DFT results

monoclinic ScCuTlCl₆ (C2) by r2SCAN+U+rVV10 → electrons per atom (filled shells, Tl 6s) 2.0, band centre from the valence band top (filled shells, Tl 6s) -2.67 eV, electrons per atom (filled shells, Tl 6p) 0.7, electrons per atom (filled shells, Cu 3d) 9.3, band centre from the valence band top (filled shells, Cu 3d) -3.53 eV, electrons per atom (filled shells, Sc 3d) 1.5
monoclinic Ni₂Tl₂TeO₆ (C2/m) by r2SCAN+U → electrons per atom (filled shells, Tl 6s) 1.6, band centre from the valence band top (filled shells, Tl 6s) -4.07 eV, electrons per atom (filled shells, Tl 6p) 0.8, band centre from the valence band top (filled shells, Tl 6p) -4.01 eV, electrons per atom (filled shells, Ni 3d) 8.2, band centre from the valence band top (filled shells, Ni 3d) -2.80 eV
hexagonal Rh₂Th (P6₃/mmc) by r2SCAN meta-GGA → electrons per atom (filled shells, Th 6d) 2.6, band centre from the Fermi level (filled shells, Th 6d) -3.30 eV, electrons per atom (filled shells, Th 5f) 0.7, band centre from the Fermi level (filled shells, Th 5f) -2.52 eV, electrons per atom (filled shells, Rh 4d) 8.3, band centre from the Fermi level (filled shells, Rh 4d) -2.63 eV
hexagonal Sn₂Ga₃CoY₃ (P6̄2m) by r2SCAN meta-GGA → electrons per atom (filled shells, Ga 4p) 2.2, band centre from the Fermi level (filled shells, Ga 4p) -3.34 eV, electrons per atom (filled shells, Sn 5s) 1.3, band centre from the Fermi level (filled shells, Sn 5s) -7.81 eV, electrons per atom (filled shells, Sn 5p) 2.9, band centre from the Fermi level (filled shells, Sn 5p) -2.60 eV
monoclinic RbCl₅ (Cm) by r2SCAN+rVV10 → electrons per atom (filled shells, Rb 4p) 6.0, band centre from the valence band top (filled shells, Rb 4p) -9.06 eV, electrons per atom (filled shells, Cl 3p) 5.1, band centre from the valence band top (filled shells, Cl 3p) -2.16 eV
tetragonal BiLa₄Sb₂ (I4̄2d) by r2SCAN+rVV10 → electrons per atom (filled shells, Bi 6p) 3.6, band centre from the Fermi level (filled shells, Bi 6p) -2.45 eV, electrons per atom (filled shells, Sb 5s) 1.5, band centre from the Fermi level (filled shells, Sb 5s) -9.30 eV, electrons per atom (filled shells, Sb 5p) 3.6, band centre from the Fermi level (filled shells, Sb 5p) -2.58 eV
C14H20N2O3 (C2) by r2SCAN+rVV10 → electrons per atom (filled shells, N 2p) 3.6, band centre from the valence band top (filled shells, N 2p) -6.01 eV
ScFeIn2 (Cmcm) by r2SCAN meta-GGA → electrons per atom (filled shells, In 5p) 2.5, band centre from the Fermi level (filled shells, In 5p) -3.02 eV